CdPbS₂ (P3m1, #156) by PBEsol => volume of the unit cell (Z = 1) 116.6 Å³, volume per atom 29.14 Å³
BiBO3 (P212121) by HSEsol => volume of the unit cell (Z = 4) 253.4 Å³, volume per atom 12.67 Å³
TaRuAgAl (F-43m) by PBE => unit cell volume (16 atoms) 256.2 Å³
Ga₂SbF (P6̄m2, #187) by rev-vdW-DF2 => unit cell volume (8 atoms) 199.4 Å³, volume per atom 24.92 Å³